First-principles data

HSE06 predicts that ZnMnIn2F6 (Fm-3m) has a high-frequency dielectric constant ε∞ of 3.46, an optical index n of 1.86, a n_max − n_min of 0.000, a reflectance in the transparent region below the gap of 0.091 and a clamped-ion polarisability of 15.7 Å³ per formula unit. r²SCAN+rVV10 with HSE06 band edges predicts that BP(110) grown on ZrOS(110) has a barrier height for holes going from BP to ZrOS of 1.85 eV and a barrier height for electrons going from ZrOS to BP of 0.31 eV. r²SCAN+SOC gives p-type conduction in tetraindium triselenide (Pnnm) (remark: The undoped crystal's own electrons and holes change the coefficient by 10 μV/K or more up to 10¹⁸ per cm³ at 600 K and up to 10¹⁹ at 900 K, and the second set's often at heavier doping and lower temperature too. Those values, of which some even have their sign reversed, hang on the gap, and on giving electrons and holes the same relaxation time. r2SCAN usually makes a gap too narrow. HSE06 gives these bands a gap of 0.59 eV) a maximum power factor divided by relaxation time at 300 K of 3.4 ×10¹⁰ W/(m K² s), a maximum power factor divided by relaxation time at 600 K of 6.7 ×10¹⁰ W/(m K² s) and a maximum power factor divided by relaxation time at 900 K of 10 ×10¹⁰ W/(m K² s). HSE06 gives K₄P₂S₆·4H₂O(001) surface (P2₁/c) (outermost layer 2 H, subsurface SO and S, from the bulk band edges) a surface electron affinity (EA) of 1.50 eV. r²SCAN+SOC gives p-type conduction in SrGa₂SiO₆ (C2/c) a thermopower S with 1e+18 carriers/cm³ at 900 K of 766 μV K⁻¹, a thermopower S with 1e+19 carriers/cm³ at 900 K of 568 μV K⁻¹, a thermopower S with 1e+20 carriers/cm³ at 900 K of 370 μV K⁻¹ and a thermopower S with 1e+21 carriers/cm³ at 900 K of 179 μV K⁻¹. r2SCAN predicts that LuWN3 (P21/m) (remark: without LO-TO splitting) has an ω_max(Γ) of 964 cm-1. r²SCAN, for the best-conducting or the mean polarisation predicts that Pd₅Al₂ (Ibam) (remark: above a zero of ε1 at 6.20 eV that is too damped to count) has a lowest plasmon energy (best-conducting or mean polarization) of 15.95 eV. r2SCAN gives SrCaAuSb (F4̄3m) a heat of formation of -1.03 eV atom⁻¹. r²SCAN+SOC gives p-type conduction in stannite-type Cu₂ZnGeTe₄ (remark: The undoped crystal's own electrons and holes change the coefficient by 10 μV/K or more up to 10²⁰ per cm³ at 300 K, up to 10²⁰ at 600 K and up to 10²⁰ at 900 K, and the second set's often at heavier doping and lower temperature too. Those values, of which some even have their sign reversed, hang on the overlap, and on giving electrons and holes the same relaxation time. r2SCAN can close a real gap. HSE06 gives these bands a gap of 0.22 eV) a maximum PF/τ at 900 K with a Seebeck coefficient of at least 100 μV/K in magnitude of 31 ×10¹⁰ W/(m K² s). r2SCAN gives Y2Cu2Ag (Cmmm) (remark: metallic, and in good metals electrons carry most of the heat) a K/μ of 3.49, a longitudinal sound velocity vL of 3.96 km/s, a S-wave velocity VS of 1.80 km/s, a mean sound velocity vm of 2.03 km/s, a Debye temperature (ΘD) of 222 K and a lower limit of lattice thermal conductivity of 0.56 W m-1 K-1. r²SCAN+rVV10 gives Sn₄GeTe₄Se (R3m) an EFG Vzz (Ge) of -0.79 ×10²¹ V/m², a ηQ(Ge) of 0.00, a magnitude of CQ(Ge) of 3.74 MHz, a maximum germanium nuclear quadrupole resonance (NQR) frequency of 0.624 MHz, an EFG Vzz (Se) of -7.53 ×10²¹ V/m² and a ηQ(Se) of 0.00. r²SCAN+rVV10 predicts that RhSnSb (Cmce) (NM calculation) has a D_calc of 9.16 g/cm³, a cohesive energy (E_coh) of 4.37 eV atom⁻¹ and a N(EF) of 0.55 per eV per atom. r²SCAN+D3(BJ) gives KLiBe₂As₂ (P3̄m1) a calculated Eg^dir of 1.982 eV. r2SCAN gives Sr₂CoScO₆ (C2/m) a magnetic ordering (Curie) temperature of 170 K, a mean-field critical temperature of 213 K, a Curie-Weiss temperature θCW of 206 K and an energy span of the magnon dispersion of 91 meV. r²SCAN+rVV10 predicts that K₈H₃Br₄Cl (R3̄m) has an average Bader charge of K of 0.82 e, an average Bader charge of H of -0.79 e, an average Bader charge of Br of -0.83 e and an average Bader charge of Cl of -0.85 e. r²SCAN+rVV10 predicts that YAsS₄ (P1̄) (temp. 600 K) has a median free path of the heat carriers of 14 nm, a median vg of heat-carrying phonons of 2.0 km/s and a median phonon lifetime (heat-carrying modes) of 6.7 ps. r2SCAN gives Co₃PdSb₈ (P2/m) an electronic density of states N(EF) with SO coupling of 0.26 per eV per atom. HSE06 predicts that LuIn₁₇Al₆O₃₆ (P1) has a calculated Eg of 3.40 eV. r2SCAN gives stannite Cu₂ZnSiTe₄ (I4̄2m) a D_calc of 5.71 g/cm³, a decomposition energy (negative if stable) of 12 meV per atom and a cohesive energy (E_coh) of 3.10 eV atom⁻¹. When it is measured, the density is 5.77 g/cm³ (stannite, 300 K, X-ray). r2SCAN gives SrCa₂ (P4/nmm) a Re εr at 633 nm wavelength of -8.3 and an Im(ε) at 633 nm of 5.0. HSE06 predicts that the lutetium–silicon complex (Lu_Hf–Si_Hf) in baddeleyite-type hafnium oxide (remark: the host may rearrange around Lu_Hf–Si_Hf(+1)) has a (+1/0) CTL above the VBM of 0.45 eV and a (+1/0) CTL below the CBM of 5.24 eV. r2SCAN gives Fe₃IrP₂ (Pmc2₁) a mean atomic volume of 11.5 Å^3/atom. r²SCAN+SOC predicts that conduction-band electrons in CsLi(NH₂)₂ (P6₂22) has a maximum power factor divided by relaxation time at 300 K of 2.8 ×10¹⁰ W/(m K² s), a maximum power factor divided by relaxation time at 600 K of 7.7 ×10¹⁰ W/(m K² s) and a maximum power factor divided by relaxation time at 900 K of 14 ×10¹⁰ W/(m K² s). r2SCAN gives Zr₄As₃P (P3̄m1) an unscreened Drude plasma frequency ħω_p of 2.93 eV, a minimum Drude plasma frequency over polarization directions of 2.21 eV, a lowest plasmon energy of 18.53 eV, a plasmonic FOM (−Re ε/Im ε) at 633 nm of 0.08, a solar absorptance of an opaque sample of 46 % and a visible transmittance T_vis at a film thickness of 10 nm of 31 %. HSE06 predicts that barium disilicide (P6/mmm) has a heat of formation of -0.33 eV atom⁻¹. Measurements on BaSi2 (Pnma) find a formation enthalpy of -36.6 kcal/mol (298 K). r2SCAN gives a neutral vacant oxygen site in Li₇TaO₆ (R3) (Wyckoff position 9b (0.05, 0.68, 0.09), in the O-rich limit) an E_f of 7.05 eV. r2SCAN predicts that B2 IrAl (Pm-3m) (at 4 GPa) has a cell parameter a of 2.979 angstrom, a D_calc of 13.77 g/cm³, an average distance from each atom to its closest neighbor of 2.580 angstrom, a minimum first-shell distance around Ir of 2.580 angstrom, a d_max from Ir to its first coordination shell of 2.580 angstrom and a ΔV/V0 of -1.515 %. In experiments on IrAl (B2, Pm-3m) at ambient pressure, a = 2.987 Å (Ir-rich, nominal 49 at.% Al, powder metallurgy alloy, XRD). In experiments on IrAl (Pm-3m) at ambient pressure, the density is 13.709 g/cm³ (X-ray). r2SCAN predicts that SrCu₄In₂ (I4/mcm) has a Sr 4d partial density of states at the Fermi level per eV per Sr atom of 0.57, a Cu 3d partial density of states at the Fermi level per eV per Cu atom of 0.13, an In 5s partial density of states at the Fermi level per eV per In atom of 0.048 and an In 5p partial density of states at the Fermi level per eV per In atom of 0.74. r2SCAN predicts that Cu5GaAl2 (I4/mmm) has a mean atomic volume of 12.5 Å^3/atom. r²SCAN+rVV10 with HSE06 band edges predicts that chromium at the palladium position in PdGeO₄ (C2/m) has a number of singly occupied orbitals in the +1 charge state of 1, a number of singly occupied orbitals in the 0 charge state of 2 and a number of singly occupied orbitals in the -1 charge state of 3. LDA predicts that elpasolite-type NaK₂GaF₆ has an average high-frequency dielectric constant of 2.151, a directionally averaged long-wavelength refractive index of 1.467 and a ne − no of 0.000. r²SCAN+SOC predicts that MgZnGe (P6₃/mmc) has a mean atomic volume of 18.6 Å^3/atom.